Nb2O3 (R-3) by HSE06 => cell volume V (hexagonal axes) 807.5 Å³, number of formula units Z 12
Sc4P3N (Pm-3m, cubic) by PBEsol => cell volume V (8 atoms) 132.2 Å³
defect chalcopyrite Ga2CdS4 by r2SCAN+rVV10 => cell volume V (Z = 2) 313.2 Å³
ferroelectric LiNbO3 (R3c) by HSE06 => cell volume V (hexagonal axes) 315.9 Å³, number of formula units Z 6